First-principles data

monoclinic CsLiZn$_2$Cl$_6$ (C2/c, monoclinic) was studied in r²SCAN + SOC, where its valence spin splitting equals 0.00 meV, its valence spin splitting coefficient α equals 0.00 eV Å, its conduction spin splitting equals 0.00 meV and its conduction spin splitting coefficient α equals 0.00 eV Å.
monoclinic Ni$_4$Ag$_2$Si$_7$ (C2/m, monoclinic) was studied in r²SCAN, where its field gradient Vzz (Ag) equals 7.42 ×10²¹ V/m² and its field gradient's asymmetry (Ag) equals 0.63.
Within mBEEF, Sr2Au2AsPO8 (Amm2) is found to have a formation energy of -2.0 eV per atom.
Within r²SCAN, the (20$\bar{5}$) surface plane of monoclinic Sm$_8$Sb$_3$O$_8$ (C2/m, monoclinic) is found to have a surface energy of 0.8 J/m².
Within r²SCAN+rVV10, trigonal CaZn$_2$P$_2$ (0001) with a MAX-phase Ti$_2$AlN (0001) overlayer (remark: this method failed a lab check: work of separation) is found to have a work of separation of 2.70 J/m².
Within WC, tetragonal Ti$_2$Au$_2$CuZnAl$_2$ (P$\bar{4}$m2, tetragonal) (on the lattice of Sc2Au2CuZnAl2) is found to have a density of states within about 0.2 eV of the Fermi level of 0.694 states/eV per atom.
Sr2NiRh2 (Cmce) was studied in r²SCAN, where its quadrupole coupling size (Ni) equals 20.0 MHz, its highest NQR line (Ni) equals 11.1 MHz, its field gradient Vzz (Rh) equals 3.75 ×10²¹ V/m² and its field gradient's asymmetry (Rh) equals 0.53.
Within phonons alone in r²SCAN, at 300 K, tetragonal MgTi$_4$N$_4$ (I4/m, tetragonal) (spin-orbit: if heavy) is found to have a phonon-limited resistivity at 300 K in r2SCAN, with any correction for spin-orbit coupling of 20.21 μΩ cm and a mean free path of electrons at 300 K in r2SCAN, with any correction for spin-orbit coupling of 7.2 nm.